First-principles data

Within r2SCAN, orthorhombic RuMo2B2 (space group Pnnm) is found to have a Mo 4d orbital occupancy per atom of 5.1, a band center ε_4d − EF of occupied Mo states of -3.61 eV, a Ru 4d orbital occupancy per atom of 7.1, a band center ε_4d − EF of occupied Ru states of -3.46 eV, a B 2p orbital occupancy per atom of 2.4 and a band center ε_2p − EF of occupied B states of -5.19 eV.